Calculations on the yttrium lutetium tantalum oxide YLu2TaO7 (Cmcm) with DFT-PBEsol yield a cell volume V (44 atoms) of 556.3 Å³ and a volume per atom of 12.64 Å³.
Calculations on RbNaSrCl4 (P21/m) with r2SCAN+rVV10 yield a volume of the conventional unit cell (14 atoms) of 426.4 Å³.
With r2SCAN+rVV10, we obtain for the cesium palladium arsenide Cs2PdAs2 (Cmcm) a unit cell volume (20 atoms) of 663.6 Å³ and a volume per atom of 33.18 Å³.
With DFT-r2SCAN, we obtain for trisodium orthonitrate (P-42_1c) a volume of the unit cell of 175.0 Å³ and a number of formula units Z of 2.
With DFT-r2SCAN, we obtain for Sc3BBi (Pm-3m) a cell volume V of 102.2 Å³, a number of atoms in the cell of 5 and a volume per atom of 20.43 Å³.
With DFT-HSE06, we obtain for sodium metazirconate (C2/c) a unit cell volume of 289.9 Å³, a number of atoms in the cell of 24 and a volume per atom of 12.08 Å³.
With MACE-MPA-0 (machine-learned potential), we obtain for Mg3ZnO4 (P3m1) a unit cell volume of 97.80 Å³ and a number of formula units Z of 1.
Calculations on BaHfSe3 (P-1) with PET-MAD-S 1.6 (machine-learned potential) yield a conventional cell volume of 290.8 Å³, a number of formula units Z of 2 and a volume per atom of 29.08 Å³.
With DFT-r2SCAN, we obtain for the nickel rhodium germanide Ni15RhGe4 (P4/mmm) a cell volume V (Z = 1) of 223.0 Å³ and a volume per atom of 11.15 Å³.
With DFT-r2SCAN, we obtain for Zn3Be2SiP2Se4 (Cm) a unit cell volume (24 atoms) of 472.8 Å³.
With DFT-PBEsol, we obtain for intermetallic Au2Cd (Immm) a unit cell volume of 106.6 Å³ and a number of formula units Z of 2.
Calculations on rock-salt germanium monotelluride with r2SCAN+rVV10 yield a unit cell volume of 210.1 Å³ and a number of atoms in the cell of 8.